Calculated properties

When Rb2NaMnF6 [I4/mmm] is calculated with GGA-PBE, the largest atomic moment is 3.19 μB, the magnetisation is 0.29 T and the lead of parallel spins over the best other order is 0.0 meV per magnetic atom.